First-principles data

[r2SCAN meta-GGA] amorphous Sn-In-Ga-Si-O (cation ratio Sn:In:Ga:Si = 62:24:8:6) (remark: a learned potential made the glass): low-frequency dielectric constant = 12.712
[r2SCAN meta-GGA] orthorhombic Na2H2P2O7 (space group Fddd): pressure derivative of the band gap = 61.1 meV/GPa, computed band gap volume deformation potential = -3.54 eV, computed derivative of the smallest direct gap with respect to ln V = -3.82 eV, bulk modulus = 57.9 GPa
[r2SCAN meta-GGA] orthorhombic Au3SiBi (space group Imma): average Bader charge of Au = -0.57 e, average Bader charge of Si = 1.09 e, average Bader charge of Bi = 0.63 e
[r2SCAN meta-GGA] monoclinic Pd5Ge (space group C2/m): elastic constant C44 = 68.5 GPa, elastic constant C55 = 34.5 GPa, elastic constant C66 = 61.3 GPa, elastic constant C15 = -3.0 GPa, elastic constant C25 = 18.1 GPa, elastic constant C35 = -1.5 GPa
[r2SCAN meta-GGA] cubic Sr4Ir6O19 (space group I23): Sr phonon band center = 113 cm⁻¹, Ir phonon band center = 193 cm⁻¹, O phonon band center = 439 cm⁻¹
[AM05] tetragonal MgPd6In (space group P4/mmm): density of states within about 0.2 eV of the Fermi energy = 1.000 states/eV per atom
[r²SCAN with HSE06 band edges] LiSi2N3 (space group Cmc21), Si on Li's site, in the growth that favours it most: midgap formation energy = 4.79 eV
[r²SCAN+rVV10] hexagonal Na2LiSb (space group P6_3/mmc): average Bader charge of Na = 0.78 e, average Bader charge of Li = 0.86 e, average Bader charge of Sb = -2.43 e